Compound & Symmetry & Theory & Remark & Result \\
\hline
ZrO2 & P42/nmc & rigid-ion Morse (force field) & doubtful & unit-cell volume 66.04 Å³; number of atoms in the cell 6 \\
Al$_{3}$PtAu$_{2}$ & P4/mmm, tetragonal & r2SCAN & - & unit-cell volume 92.98 Å³; number of atoms in the cell 6; volume per atom 15.50 Å³ \\
Rb$_{2}$PaSi$_{3}$O$_{9}$ & P6$_{3}$/m, hexagonal & r2SCAN & - & unit-cell volume (30 atoms) 483.9 Å³; volume per atom 16.13 Å³ \\
Sc2NiAs2 & P63/mmc & r2SCAN & - & unit-cell volume 177.5 Å³; number of atoms in the cell 10 \\
AgPdAl$_{2}$ & Fm$\bar{3}$m, cubic & r2SCAN & - & unit-cell volume 240.2 Å³; number of formula units Z 4 \\
NiAl$_{2}$CrO$_{6}$ & P1, triclinic & r2SCAN+U & - & unit-cell volume 90.30 Å³; number of formula units Z 1; volume per atom 9.030 Å³ \\
Ta$_{2}$NbAl$_{6}$ & C222, orthorhombic & LDA & - & unit-cell volume 291.9 Å³; number of atoms in the cell 18 \\
GaAl$_{4}$P$_{5}$ & I$\bar{4}$m2, tetragonal & LDA & - & unit-cell volume 399.1 Å³; number of formula units Z 2; volume per atom 19.96 Å³ \\
Ni$_{2}$Cu & P$\bar{3}$m1, trigonal & EAM (force field) & - & unit-cell volume 136.0 Å³; number of atoms in the cell 12 \\
La$_{2}$Al$_{3}$Ga & Pmm2, orthorhombic & SevenNet-0 (machine-learned potential) & - & unit-cell volume 149.0 Å³; number of formula units Z 1 \\
SnGeSe2 & P21/m & rev-vdW-DF2 & - & unit-cell volume 204.6 Å³; number of formula units Z 2 \\
TaWReP3 & Cm & vdW-DF-cx & - & unit-cell volume (12 atoms) 176.6 Å³ \\
SiGe & Cmc21 & PET-MAD-S 1.6 (machine-learned potential) & - & unit-cell volume 171.3 Å³; number of formula units Z 4 \\
beta′-NbRu & - & r2SCAN & - & unit-cell volume (2 atoms) 31.54 Å³ \\
CdSnP8O22 & P-1 & r2SCAN & - & unit-cell volume (64 atoms) 887.7 Å³; volume per atom 13.87 Å³ \\
BaCaAs2 & P-6m2 & MACE-MPA-0 (machine-learned potential) & - & unit-cell volume 127.3 Å³; number of formula units Z 1 \\
Ag$_{2}$CdPb & F$\bar{4}$3m, cubic & PBE+D3(BJ) & - & unit-cell volume 338.9 Å³; number of formula units Z 4; volume per atom 21.18 Å³ \\
NaCuHgSnSe$_{4}$ & I$\bar{4}$, tetragonal & HISS & - & unit-cell volume 436.0 Å³; number of formula units Z 2; volume per atom 27.25 Å³ \\
TaCoRuRh & Pmmm, orthorhombic & r2SCAN & - & unit-cell volume 55.40 Å³; number of formula units Z 1 \\
AuCuAs & P4/nmm, tetragonal & PBEsol & - & unit-cell volume (6 atoms) 99.15 Å³ \\
anti-ThCr2Si2-type La$_{2}$BiO$_{2}$ & - & r2SCAN & - & unit-cell volume (Z = 2) 236.5 Å³ \\
Fr$_{2}$SnCl$_{4}$ & I4/mmm, tetragonal & BLYP+SOC & - & unit-cell volume (14 atoms) 607.3 Å³ \\
Ti$_{8}$C$_{3}$N$_{2}$ & C2/m, monoclinic & r2SCAN & - & unit-cell volume (Z = 2) 312.8 Å³; volume per atom 12.03 Å³ \\
CaPdAuZn & R3m, rhombohedral & r2SCAN & - & unit-cell volume (hexagonal axes) 245.5 Å³; number of atoms in the cell 12; volume per atom 20.45 Å³ \\
Al4SbAs3 & P21 & PBEsol & - & unit-cell volume (16 atoms) 354.6 Å³ \\
SnSi$_{4}$C$_{5}$ & Imm2, orthorhombic & PET-MAD-S 1.6 (machine-learned potential) & - & unit-cell volume (20 atoms) 227.5 Å³; volume per atom 11.38 Å³ \\
Li2ThF6 & I4/m & HSE06 & - & unit-cell volume (Z = 4) 536.0 Å³ \\
HfTiNi$_{2}$Ge$_{4}$ & P4mm, tetragonal & HISS & - & unit-cell volume 119.4 Å³; number of atoms in the cell 8; volume per atom 14.92 Å³ \\
fcc nickel & - & SevenNet-l3i5 (machine-learned potential) & - & unit-cell volume (4 atoms) 43.33 Å³; volume per atom 10.83 Å³ \\
Sc2V3InO9 & P63cm & PBE+U & - & unit-cell volume (Z = 2) 360.6 Å³; volume per atom 12.02 Å³ \\
B1 zirconium(IV) carbide & - & RPBE & - & unit-cell volume (Z = 4) 105.6 Å³; volume per atom 13.19 Å³ \\
NaFeO6Cl & P312 & PBEsol & - & unit-cell volume (9 atoms) 98.83 Å³ \\